* Na2LaInTe4 (space group P2/m): DFT (r2SCAN) min. optical phonon freq. at Γ (imag. as negative) 24.10 cm⁻¹
* ZnCu2SiSe2Te2 (space group Fmm2), uniaxial strain ε = +2% along [001]: DFT (PBEsol) min. optical phonon freq. at Γ (imag. as negative) 51.89 cm⁻¹